DFT results

| Compound | Space group | Theory | Result |
|---|---|---|---|
| Al4InS7 | Pmn21, no. 31 | r2SCAN | distance to the next valence band of its spin 0.00 eV |
| Cu2YSr2TlO7 | Pmm2, no. 25 | r2SCAN | distance to the next valence band of its spin 0.00 eV |
| FeAu2CrS4 | P-3m1 | r2SCAN | distance to the next valence band of its spin 0.01 eV |
| PaCe3Cs3Se8 | R-3m, no. 166 | r2SCAN+rVV10 | distance to the next valence band of its spin 1.79 eV; distance to the valence top of the other spin 0.21 eV |
| Fe2Ca9N8 | C2/m, no. 12 | r2SCAN | distance to the next valence band of its spin 0.71 eV |
| Ba3Gd4O9 | R32 | r2SCAN | distance to the next valence band of its spin 0.03 eV |
| UY2Cs3Se6 | C2/m, no. 12 | r2SCAN+rVV10 | distance to the next valence band of its spin 0.00 eV |
| GaCmTeO6 | P-31c, no. 163 | r2SCAN | distance to the next valence band of its spin 0.00 eV |
| MgMnO2H2Cl2 | P3m1, no. 156 | r2SCAN+U+rVV10 | distance to the next valence band of its spin 0.00 eV |
| LiFePtO4 | Imma | r2SCAN+U | distance to the next valence band of its spin 0.32 eV |
| V4O7F5 | P1 | r2SCAN+U | distance to the next valence band of its spin 1.30 eV |
| CeCoP2O8 | C2/m, no. 12 | r2SCAN+U | distance to the next valence band of its spin 0.03 eV |
| MoPaBiO6 | P-31c, no. 163 | r2SCAN | distance to the next valence band of its spin 0.00 eV |
| NiMnSe2O8 | P-3m1, no. 164 | r2SCAN+U | distance to the next valence band of its spin 0.15 eV |
| EuBa6Cl2F12 | P-6, no. 174 | r2SCAN | distance to the next valence band of its spin 0.00 eV |
| Cs4Mn3Cl10 | I4/mmm | r2SCAN+U+rVV10 | distance to the next valence band of its spin 0.00 eV |